First-principles data

compound, symmetry, functional, result
Sb4Te3Se3, R3m, r2SCAN+D4, volume of the conventional unit cell (hexagonal axes) 907.8 Å³; number of atoms in the cell 30; volume per atom 30.26 Å³
CaPd4Si4, P4_2/nmc, DFT (r2SCAN), volume of the conventional unit cell (Z = 2) 296.6 Å³; volume per atom 16.48 Å³
Cs2NaCoAs2, C2/m, DFT (r2SCAN), volume of the conventional unit cell 730.1 Å³; number of atoms in the cell 24
HfZrCuZn, P4mm, PET-OMat-S (machine-learned potential), volume of the conventional unit cell (Z = 1) 71.04 Å³
hcp Co, P63/mmc, EAM (force field), volume of the conventional unit cell (2 atoms) 22.27 Å³
NdCdCr2O8, I-4m2, r2SCAN+U, volume of the conventional unit cell (24 atoms) 333.6 Å³
tetragonal ZrAl3, -, DFT (LDA), volume of the conventional unit cell 264.5 Å³; number of formula units Z 4
alpha-Sn, -, DFT (PBE), volume of the conventional unit cell (8 atoms) 293.7 Å³